B6As(0001) [R-3m]/Cu2O(111) [Pn-3m] by r2SCAN+rVV10 => work of separation (WoS) 2.96 J/m², minimum atom–atom distance between film and substrate 1.45 Å, interface dipole Δ 0.87 eV